| Compound | Space group | System | Theory | Result |
|---|---|---|---|---|
| trigonal CsKO3Te | P-3m1 | - | r2SCAN+rVV10 | magnetic moment 0.00 μB per atom |
| orthorhombic strontium tetraborate | Fmm2 | - | DFT (r2SCAN) | shear modulus 118 GPa; Young's modulus 285 GPa |
| BiSbTe3 | - | sheet | DFT (PBEsol) | theoretical band gap 0.77 eV |
| hexagonal GdRh3Si2 | P6/mmm | - | DFT (r2SCAN) | density 9.04 g/cm³; energy above competing phases 48 meV/atom; cohesive energy 6.01 eV/atom; states at Fermi level 0.24 per eV per atom |